First-principles data

1. Zn3SSe2 (Immm): PBEsol unit cell volume 209.4 Å³, number of atoms in the cell 12